crystal	symmetry	functional	remark	magnetic moment [μB/formula unit]
CrTiCN	P4/mmm	DFT (PBEsol)	another spin order may be lower	1.21
AgMnCl3	R-3	r2SCAN+U	-	0.00
NaNbS2	P63/mmc	DFT (PBE)	-	0.00
BaMn3O4	Cmmm	DFT (r2SCAN)	another spin order may be lower	11.75
MnFe2Ru2Ni7	Pmmm	SCAN	another spin order may be lower	15.93
SnNb2S6	P-3m1	r2SCAN+rVV10	the magnetic order is undecided	1.58
dolomite (calcium magnesium carbonate)	-	r2SCAN+U	-	0.00
Mn2Fe3Ni3	R3m	DFT (r2SCAN)	-	18.86
Pt2Pd2Co5	C2/m	OFR2	another spin order may be lower	10.56
Nb2MnP	I-4	DFT (PBE)	-	0.00
ScRhPd2H2	I-4m2	DFT (PBEsol)	-	0.00
CePtSi2	Cmcm	DFT (r2SCAN)	-	0.00